- tetragonal Cu4ScAs2 [P42/mnm]: PET-OMat-S (machine-learned potential) volume of the unit cell (14 atoms) 207.4 Å³
- tetragonal Nb7Ba2O8F2 [I4/mmm]: DFT-r2SCAN volume of the unit cell 539.2 Å³, number of atoms in the cell 38
- monoclinic C4H4N6O5 [P21/c]: HSE06+D3 volume of the unit cell (Z = 4) 738.9 Å³
- cubic AlNiNb [F-43m]: DFT-r2SCAN volume of the unit cell 189.7 Å³, number of formula units Z 4
- tetragonal TaTiY2Si2 [P-4m2]: DFT-r2SCAN volume of the unit cell 123.7 Å³, number of atoms in the cell 6
- Cu2ZnSnS4 [Pmn21]: DFT-PBEsol volume of the unit cell (Z = 2) 311.8 Å³
- cubic BAs [F-43m]: PBE+D3 volume of the unit cell (Z = 4) 109.9 Å³, volume per atom 13.73 Å³
- tetragonal bismuth copper oxysulfide (BiCuOS) [P4/nmm]: DFT-PBEsol volume of the unit cell 125.0 Å³, number of atoms in the cell 8, volume per atom 15.62 Å³
- orthorhombic ZnIr2Sc2 [Immm]: DFT-r2SCAN volume of the unit cell 175.0 Å³, number of atoms in the cell 10, volume per atom 17.50 Å³
- monoclinic CoFe5 [C2/m]: DFT-r2SCAN volume of the unit cell (Z = 2) 138.6 Å³
- AlB2-type tantalum diboride [P6/mmm]: SevenNet-0 (machine-learned potential) volume of the unit cell 27.77 Å³, number of formula units Z 1
- tetragonal AuFe2Ta3 [P4/mmm]: DFT-HSE06 (remark: doubtful: a missing or small moment may come from starting with too little spin, or none) volume of the unit cell 90.69 Å³, number of formula units Z 1, volume per atom 15.12 Å³